Computed values

half-Heusler ZnNiSb, gap: HSE06, wavelength: 248, period: 100, width: 30, height: 150 by Meep, on PBEsol → extinction ratio of the wire grid at 248 nm 28.2 dB, wire-grid polarizer transmittance at 248 nm 48 %